DFT results

r2SCAN+rVV10 gives amorphous Si<sub>0.69</sub>Mg<sub>0.23</sub>B<sub>0.08</sub>O<sub>1.603</sub>N<sub>0.084</sub> (remark: a learned potential made the glass) a harmonic heat capacity at 100 K of 0.272 J/g·K, a harmonic heat capacity at 150 K of 0.433 J/g·K, a harmonic heat capacity at 200 K of 0.568 J/g·K, a harmonic heat capacity at 250 K of 0.681 J/g·K, a harmonic heat capacity at 300 K of 0.774 J/g·K and a harmonic heat capacity at 400 K of 0.914 J/g·K.
r2SCAN+rVV10 predicts that amorphous Hf<sub>0.76</sub>La<sub>0.16</sub>Si<sub>0.08</sub>O<sub>0.881</sub>N<sub>0.692</sub> (remark: a learned potential made the glass) has a harmonic heat capacity at 500 K of 0.311 J/g·K and a harmonic heat capacity at 600 K of 0.321 J/g·K.
r2SCAN+rVV10 predicts that an amorphous solid of 100.0% C by atoms, at 3.4 g/cm³ (remark: a learned potential made the glass; the glass is under strong stress) has a harmonic heat capacity at 100 K of 0.0329 J/g·K, a harmonic heat capacity at 150 K of 0.113 J/g·K, a harmonic heat capacity at 200 K of 0.241 J/g·K, a harmonic heat capacity at 250 K of 0.401 J/g·K, a harmonic heat capacity at 300 K of 0.572 J/g·K and a harmonic heat capacity at 400 K of 0.898 J/g·K.
r2SCAN+rVV10 gives amorphous Ge<sub>27</sub>Sb<sub>18</sub>Te<sub>55</sub> (remark: a learned potential made the glass) a harmonic heat capacity at 100 K of 0.182 J/g·K, a harmonic heat capacity at 150 K of 0.202 J/g·K, a harmonic heat capacity at 200 K of 0.211 J/g·K, a harmonic heat capacity at 250 K of 0.215 J/g·K, a harmonic heat capacity at 300 K of 0.218 J/g·K and a harmonic heat capacity at 400 K of 0.220 J/g·K.
r2SCAN meta-GGA gives amorphous Fe<sub>64</sub>Ni<sub>18</sub>B<sub>10</sub>Ta<sub>8</sub> (remark: a learned potential made the glass) a harmonic heat capacity at 100 K of 0.206 J/g·K, a harmonic heat capacity at 150 K of 0.281 J/g·K, a harmonic heat capacity at 200 K of 0.322 J/g·K, a harmonic heat capacity at 250 K of 0.346 J/g·K, a harmonic heat capacity at 300 K of 0.362 J/g·K and a harmonic heat capacity at 400 K of 0.378 J/g·K.
r2SCAN meta-GGA gives amorphous Fe<sub>57</sub>B<sub>20</sub>W<sub>13</sub>Co<sub>10</sub> (remark: a learned potential made the glass) a harmonic heat capacity at 100 K of 0.180 J/g·K, a harmonic heat capacity at 150 K of 0.251 J/g·K, a harmonic heat capacity at 200 K of 0.294 J/g·K, a harmonic heat capacity at 250 K of 0.321 J/g·K, a harmonic heat capacity at 300 K of 0.338 J/g·K and a harmonic heat capacity at 400 K of 0.359 J/g·K.
r2SCAN meta-GGA gives amorphous Ti55Ta30Cu15 (remark: a learned potential made the glass; some cells are partly ordered) a harmonic heat capacity at 100 K of 0.179 J/g·K, a harmonic heat capacity at 150 K of 0.223 J/g·K, a harmonic heat capacity at 200 K of 0.244 J/g·K, a harmonic heat capacity at 250 K of 0.255 J/g·K, a harmonic heat capacity at 300 K of 0.261 J/g·K and a harmonic heat capacity at 400 K of 0.268 J/g·K.
r2SCAN meta-GGA predicts that amorphous Fe<sub>56</sub>B<sub>35</sub>P<sub>9</sub> (remark: a learned potential made the glass) has a harmonic heat capacity at 500 K of 0.599 J/g·K and a harmonic heat capacity at 600 K of 0.616 J/g·K.